Computed values

PET-OMat-S (machine-learned potential) gives MgAu2Al (P4/mmm) a unit cell volume of 69.14 Å³, a number of atoms in the cell of 4 and a volume per atom of 17.28 Å³. HISS predicts that Ti2As (I4/mmm) has a unit cell volume (Z = 4) of 186.4 Å³. r2SCAN gives Mn4Pt5 (I4/mmm) (remark: not the ground state) a unit cell volume (Z = 2) of 271.1 Å³. PET-OMat-S (machine-learned potential) gives Ti2Si3C5 (R3m) a unit cell volume (hexagonal axes) of 347.6 Å³ and a number of atoms in the cell of 30. r2SCAN+rVV10 predicts that Sr5Bi3Br (P63/mcm) has a unit cell volume (Z = 2) of 623.9 Å³. LDA+U predicts that Ca3InO (Pm-3m) has a unit cell volume (Z = 1) of 107.0 Å³. PBEsol predicts that BPS2O2 (C2) has a unit cell volume of 179.1 Å³ and a number of atoms in the cell of 12. HSE06 predicts that C15 YIr2 (Fd-3m) has a unit cell volume of 424.0 Å³ and a number of formula units Z of 8. PBEsol predicts that Y9Zn2Ga (Cmmm) has a unit cell volume of 638.6 Å³ and a number of formula units Z of 2. PBE gives cubic BaZrO3 (Pm-3m) a unit cell volume (Z = 1) of 75.74 Å³. r2SCAN gives Co3Pt (P4/mmm) a unit cell volume (4 atoms) of 48.60 Å³. r2SCAN+D3(BJ) gives Sn2S3Se (P3m1) a unit cell volume (6 atoms) of 140.7 Å³. rigid-ion Morse (force field) gives Sc2ZnGeO6 (R3) a unit cell volume (hexagonal axes, 30 atoms) of 322.6 Å³. PET-OMat-S (machine-learned potential) gives AuIn3 (Pm-3n) a unit cell volume of 196.6 Å³, a number of atoms in the cell of 8 and a volume per atom of 24.57 Å³. PET-MAD-S 1.6 (machine-learned potential) predicts that Pb3Sn2SeTe4 (Imm2) has a unit cell volume of 661.2 Å³ and a number of formula units Z of 2. PBEsol gives Ir6PbGe5 (R32) a unit cell volume (hexagonal axes, Z = 3) of 581.7 Å³.